When Ba4CaS5 (space group R-3m) is calculated with r²SCAN+rVV10, the minimum calcium–sulfur bond distance d$_{min}$ is 2.96 Å and the minimum barium–sulfur bond distance d$_{min}$ is 3.17 Å. We ran r2SCAN meta-GGA on SrTcF$_6$ (space group #148) and found that its minimum technetium–fluorine bond distance d$_{min}$ is 1.94 Å and its minimum strontium–fluorine bond distance d$_{min}$ is 2.67 Å. We ran r²SCAN+rVV10 on Tl$_3$Bi$_2$TiTe$_6$ (space group #12) and found that its minimum titanium–tellurium bond distance d$_{min}$ is 2.88 Å, its minimum bismuth–tellurium bond distance d$_{min}$ is 3.12 Å and its minimum thallium–tellurium bond distance d$_{min}$ is 3.34 Å. We ran r2SCAN meta-GGA on La3Ge3Si (space group Imm2) and found that its minimum germanium–silicon bond distance d$_{min}$ is 2.42 Å, its closest Ge–Ge contact distance is 2.61 Å, its minimum lanthanum–silicon bond distance d$_{min}$ is 3.12 Å and its minimum lanthanum–germanium bond distance d$_{min}$ is 3.14 Å.